Calculated properties

Within r2SCAN, corrected for spin-orbit coupling, OsO2 (P4_2/mnm) is found to have an E_form of -1.08 eV atom⁻¹. Experimentally, it has a formation enthalpy of -70.4 kcal/mol (298 K).